Simulation summary

TaPd2P2 (space group P-3m1), keeping the ZrPd2P2 lattice by DFT-r2SCAN -> ρλ along the c-axis 11.36 10⁻¹⁶ Ω m²
LaMgPtGe2 (space group I-4m2), keeping the SrMgPtGe2 lattice by DFT-PBEsol -> ρλ along the c-axis 24.19 10⁻¹⁶ Ω m²